crystal	space group	theory	result
tetragonal RbNaO	P4/nmm, tetragonal	PET-MAD-S 1.6 (machine-learned potential)	volume of the conventional unit cell 107.4 Å³; number of atoms in the cell 6; volume per atom 17.89 Å³
AgAlGeTe4	I-4	r2SCAN+rVV10	volume of the conventional unit cell (14 atoms) 432.9 Å³; volume per atom 30.92 Å³
rhombohedral MgSn(SO₄)₃	R3c, rhombohedral	r2SCAN	volume of the conventional unit cell (hexagonal axes, Z = 6) 1417 Å³; volume per atom 13.89 Å³
SrTiNi2Bi2	R3m	PET-OMat-S (machine-learned potential)	volume of the conventional unit cell (hexagonal axes) 415.2 Å³; number of formula units Z 3; volume per atom 23.07 Å³
orthorhombic AgCuAu₂Sn₂	Cmcm, orthorhombic	PET-OMat-S (machine-learned potential)	volume of the conventional unit cell 477.6 Å³; number of atoms in the cell 24
rhombohedral Cd₄MgS₃Te₂	R3m, rhombohedral	r2SCAN	volume of the conventional unit cell (hexagonal axes, 30 atoms) 855.4 Å³
monoclinic Na₄LiV₃O₈	C2/m, monoclinic	r2SCAN+U	volume of the conventional unit cell (32 atoms) 323.8 Å³; volume per atom 10.12 Å³
B1 CdO	-	PET-OMAD-S (machine-learned potential)	volume of the conventional unit cell (8 atoms) 103.7 Å³
orthorhombic TiRu₂PtAl₂	Cmmm, orthorhombic	HSE06	volume of the conventional unit cell 165.3 Å³; number of formula units Z 2
LaAuCo2	R3m	r2SCAN	volume of the conventional unit cell (hexagonal axes) 236.0 Å³; number of formula units Z 3
Cd2Zn3Se2Te3	Cm	PBEsol	volume of the conventional unit cell (20 atoms) 561.0 Å³
monoclinic HfSnGe₂O₇	C2, monoclinic	r2SCAN	volume of the conventional unit cell (22 atoms) 297.9 Å³